Computed values

compound; space group; theory; Ni quadrupolar coupling magnitude [MHz]; Ni NQR frequency ν_NQR (highest line) [MHz]; electric field gradient (EFG) V_zz at rhodium nuclei [×10²¹ V/m²]; electric field gradient asymmetry η at the rhodium nucleus
orthorhombic LaNiRh; Imma; r2SCAN; 12.4; 6.89; -11.6; 0.37